compound, symmetry, theory, remark, result
RbKSr2F6, Pmc21, r²SCAN, -, volume of the conventional unit cell 390.0 Å³; number of atoms in the cell 20; volume per atom 19.50 Å³
orthorhombic InZr2N3, "Immm, orthorhombic", GGA-PBE, -, volume of the conventional unit cell 151.0 Å³; number of formula units Z 2
hexagonal Li2Sb, "P-62m, hexagonal", r²SCAN, -, volume of the conventional unit cell 176.6 Å³; number of formula units Z 3
ZnCuO2, P4/mmm, r2SCAN+D3(BJ), -, volume of the conventional unit cell 37.34 Å³; number of atoms in the cell 4
monoclinic TcTiPb2O6, "C2/m, monoclinic", r²SCAN, -, volume of the conventional unit cell 248.4 Å³; number of formula units Z 2; volume per atom 12.42 Å³
tetragonal BeRe2, "I4/mcm, tetragonal", r²SCAN, -, volume of the conventional unit cell (Z = 4) 144.5 Å³; volume per atom 12.04 Å³
rhombohedral NbTiC2, "R-3m, rhombohedral", r²SCAN, -, "volume of the conventional unit cell (hexagonal axes, Z = 3) 128.5 Å³"
orthorhombic TiWMo2Si4, "Pmm2, orthorhombic", r²SCAN, -, volume of the conventional unit cell 118.2 Å³; number of atoms in the cell 8; volume per atom 14.78 Å³
tetragonal Ca4BaGe3, "P4/mmm, tetragonal", r²SCAN, -, volume of the conventional unit cell 245.8 Å³; number of formula units Z 1; volume per atom 30.73 Å³
AuBO2, C2/c, BLYP+D3(BJ), doubtful: it relaxed to a cell whose proportions differ from the given one's by over 8%, volume of the conventional unit cell (Z = 4) 204.5 Å³
orthorhombic Pd3Ba2, "Immm, orthorhombic", HISS, -, volume of the conventional unit cell 257.6 Å³; number of atoms in the cell 10; volume per atom 25.76 Å³
orthorhombic PtNb14Ti, "Cmmm, orthorhombic", r²SCAN, -, volume of the conventional unit cell (32 atoms) 566.1 Å³